First-principles data

- aluminum indium nitride (AlInN$_2$) (space group P3m1): DFT-LDA unit cell volume 50.51 Å³, number of formula units Z 1, volume per atom 12.63 Å³
- SrAu$_2$SiSe$_4$ (space group C222$_1$): r²SCAN+rVV10 unit-cell volume (Z = 4) 806.4 Å³
- MgCd2Zn2Te5 (space group Imm2): SevenNet-l3i5 (machine-learned potential) conventional cell volume (20 atoms) 664.1 Å³
- cesium nickel cobalt oxide (Cs$_2$NiCoO$_4$) (space group I$\bar{4}$): r²SCAN+U cell volume V (16 atoms) 283.7 Å³
- GaAl6P3As4 (space group C2/m): DFT-LDA conventional cell volume 474.5 Å³, number of formula units Z 2
- hexagonal Sb2Te (space group P-3m1): HSE06+D3(BJ) volume of the unit cell 266.3 Å³, number of formula units Z 3
- GeS (space group P63/mmc): rVV10 volume of the unit cell (4 atoms) 85.79 Å³
- BiCdO2Cl (space group P21/m): r²SCAN0 conventional cell volume (10 atoms) 186.9 Å³
- strontium gallium niobium oxide (SrGaNbO$_5$) (space group C2/c): SevenNet-0 (machine-learned potential) unit cell volume 455.2 Å³, number of atoms in the cell 32
- In2Al2AsP2Sb (space group Pm): PBEsol+D3(BJ) unit cell volume 197.9 Å³, number of atoms in the cell 8
- ruthenium cobalt nickel silicide (RuCoNiSi$_6$) (space group P3m1): GGA-PBEsol unit-cell volume (Z = 1) 120.3 Å³
- tungsten triselenide (WSe$_3$) (space group P4/nmm): GGA-PBEsol cell volume V 267.1 Å³, number of atoms in the cell 8
- barium iron chromium oxide (Ba$_2$Fe$_4$Cr$_2$O$_{11}$) (space group C2): r²SCAN+U unit cell volume (76 atoms) 1071 Å³
- zinc indium tin nitride (ZnIn$_2$SnN$_4$) (space group I$\bar{4}$): r²SCAN unit cell volume 232.2 Å³, number of formula units Z 2, volume per atom 14.52 Å³
- copper indium nitride (Cu$_6$In$_2$N) (space group Fm$\bar{3}$m): r²SCAN+SOC volume of the conventional unit cell 475.3 Å³, number of atoms in the cell 36
- SrYGe3 (space group Cmcm): r²SCAN unit-cell volume 491.6 Å³, number of formula units Z 4
- Sr-Mg-Pt-Al compound SrMgPt$_2$Al (space group I$\bar{4}$m2): r²SCAN cell volume V 205.4 Å³, number of formula units Z 2, volume per atom 20.54 Å³
- zinc chromite (ZnCr$_2$O$_4$) (space group I4$_1$/amd): PBE+U unit cell volume 304.1 Å³, number of formula units Z 4
- Zr-Ti-Ni-Sn compound ZrTiNi$_2$Sn$_2$ (space group P$\bar{4}$m2): PET-OMAD-S (machine-learned potential) unit cell volume 106.7 Å³, number of formula units Z 1
- potassium peroxide (KO) (space group P4$_2$/mnm): BLYP unit-cell volume (8 atoms) 186.8 Å³
- erbium manganese oxide (ErMn$_7$O$_{12}$) (space group Im$\bar{3}$): r²SCAN+U cell volume (Z = 2) 408.4 Å³
- cesium silver antimonide (Cs$_2$AgSb) (space group Cmcm): r²SCAN+rVV10 conventional cell volume 652.8 Å³, number of atoms in the cell 16
- RhPt3 (space group P4/mmm): HSE cell volume (Z = 1) 58.98 Å³, volume per atom 14.74 Å³
- niobium mononitride (NbN) (space group I4$_1$md): GGA-PBE cell volume 87.63 Å³, number of formula units Z 4, volume per atom 10.95 Å³
- cubic cesium lead trichloride: DFT-LDA unit cell volume 166.6 Å³, number of atoms in the cell 5
- Na-Li-Ca-Bi compound Na$_2$Li$_2$CaBi$_2$ (space group R$\bar{3}$m): HSE unit cell volume (hexagonal axes) 557.4 Å³, number of atoms in the cell 21, volume per atom 26.54 Å³
- gadolinium gallium garnet (Gd$_3$Ga$_5$O$_{12}$) (space group Ia$\bar{3}$d): BEEF-vdW unit cell volume 1984 Å³, number of formula units Z 8, volume per atom 12.40 Å³
- indium aluminum nitride (InAl$_2$N$_3$) (space group I$\bar{4}$m2): DFT-LDA cell volume V 140.4 Å³, number of formula units Z 2
- NaBC (space group P63/mmc): r²SCAN+rVV10 cell volume V (6 atoms) 56.40 Å³, volume per atom 9.400 Å³
- Se$_4$SCl$_2$ (space group P1): r²SCAN+rVV10 unit cell volume (7 atoms) 190.5 Å³
- Zn$_2$SnGeAs$_4$ (space group I$\bar{4}$): r²SCAN cell volume (16 atoms) 380.9 Å³
- zirconium sulfide (Zr$_3$S$_4$) (space group Cmmm): r²SCAN unit cell volume (Z = 2) 275.7 Å³